Calculated properties

r²SCAN shifted to the HSE06 gap+SOC gives PaHTeS [R3m] a RI (long-wavelength limit) of 3.18, an ε∞ of 10.1, a refractive index at a wavelength of 589 nm of 4.46, a long-wavelength birefringence of 0.297, a birefringence (λ = 589 nm) of 1.073 and a direct absorption onset at α = 1 μm⁻¹ of 1.73 eV.
r²SCAN shifted to the HSE06 gap predicts that Ba3Lu2Zn5O11 [F-43m] has a RI (long-wavelength limit) of 1.93, an ε∞ of 3.72, a refractive index at a wavelength of 589 nm of 1.97, an Abbe coefficient of 33, a direct absorption onset at α = 1 μm⁻¹ of 3.95 eV and a calculated excess of the optical onset over the energy gap of 0.01 eV.
r²SCAN shifted to the HSE06 gap gives Zn2VO7P [Cm, No. 8] a RI (long-wavelength limit) of 1.97, an ε∞ of 3.90, a refractive index at a wavelength of 589 nm of 2.03, a long-wavelength birefringence of 0.082, a birefringence (λ = 589 nm) of 0.090 and an Abbe coefficient of 22.
r²SCAN shifted to the HSE06 gap predicts that IrAlAcO6 [P312, No. 149] has a RI (long-wavelength limit) of 2.35, an ε∞ of 5.53, a refractive index at a wavelength of 589 nm of 2.83, a long-wavelength birefringence of 0.080, a birefringence (λ = 589 nm) of 0.399 and a direct absorption onset at α = 1 μm⁻¹ of 1.95 eV.
r²SCAN shifted to the HSE06 gap predicts that AcBiNa2F8 [Pmmm, No. 47] has a RI (long-wavelength limit) of 1.57, an ε∞ of 2.46, a refractive index at a wavelength of 589 nm of 1.58, a long-wavelength birefringence of 0.021, a birefringence (λ = 589 nm) of 0.022 and an Abbe coefficient of 55.
r²SCAN+rVV10 shifted to the HSE06 gap predicts that ZrSe3 [Cmcm, No. 63] has a RI (long-wavelength limit) of 3.10, an ε∞ of 9.63, a refractive index at a wavelength of 589 nm of 3.58, a long-wavelength birefringence of 0.603, a birefringence (λ = 589 nm) of 0.853 and a direct absorption onset at α = 1 μm⁻¹ of 1.67 eV.
r²SCAN+rVV10 shifted to the HSE06 gap predicts that orthorhombic PdS2 has a RI (long-wavelength limit) of 3.29, an ε∞ of 10.8, a refractive index at a wavelength of 589 nm of 4.35, a long-wavelength birefringence of 1.020, a birefringence (λ = 589 nm) of 1.772 and a direct absorption onset at α = 1 μm⁻¹ of 1.84 eV.
r²SCAN shifted to the HSE06 gap predicts that RuSrF6 [P-1, No. 2] has a RI (long-wavelength limit) of 1.67, an ε∞ of 2.79, a refractive index at a wavelength of 589 nm of 1.70, a long-wavelength birefringence of 0.074, a birefringence (λ = 589 nm) of 0.078 and a direct absorption onset at α = 1 μm⁻¹ of 2.62 eV.
r²SCAN shifted to the HSE06 gap predicts that K3ScSi2O7 [P63/mmc] has a RI (long-wavelength limit) of 1.64, an ε∞ of 2.69, a refractive index at a wavelength of 589 nm of 1.66, a long-wavelength birefringence of 0.000, a birefringence (λ = 589 nm) of 0.000 and an Abbe coefficient of 54.
r²SCAN shifted to the HSE06 gap gives Ti4Pb2O9F2 [C2/m, No. 12] a RI (long-wavelength limit) of 2.24, an ε∞ of 5.01, a refractive index at a wavelength of 589 nm of 2.32, a long-wavelength birefringence of 0.056, a birefringence (λ = 589 nm) of 0.070 and an Abbe coefficient of 22.